AlScCs2Te4 [C2, no. 5] was studied in r²SCAN+D3(BJ)-ATM, where its cell volume V equals 677.2 Å³ and its number of atoms in the cell equals 16.

silver antimony sulfide [Pnma, no. 62] was studied in BEEF-vdW, where its cell volume V equals 404.5 Å³, its number of atoms in the cell equals 16 and its volume per atom equals 25.28 Å³.

Re2Ba3O9 [C2, no. 5] was studied in HSE06, where its cell volume V equals 401.2 Å³, its number of formula units Z equals 2 and its volume per atom equals 14.33 Å³.

Sc2AsPO6 [R3m, no. 160] was studied in r²SCAN, where its cell volume V (hexagonal axes) equals 433.6 Å³, its number of formula units Z equals 3 and its volume per atom equals 14.45 Å³.

zinc-blende GaSb [F-43m] was studied in BLYP, where its cell volume V equals 260.0 Å³ and its number of formula units Z equals 4.

Cd3MgS2Se2 [R-3m, no. 166] was studied in PBEsol, where its cell volume V (hexagonal axes) equals 490.4 Å³ and its number of formula units Z equals 3.

TiW2B2 [P4/mbm, no. 127] was studied in HSE06, where its cell volume V (10 atoms) equals 111.7 Å³.

Within LDA, InScN2 [Pmmn, no. 59] is found to have a cell volume V of 92.22 Å³, a number of atoms in the cell of 8 and a volume per atom of 11.53 Å³.